Calculations on the ferroelectric orthorhombic HfO₂(100)/cubic HfN(100) interface with r²SCAN+rVV10 (remark: this method missed its lab check) yield an out-of-plane static dielectric constant of the film of 18.6.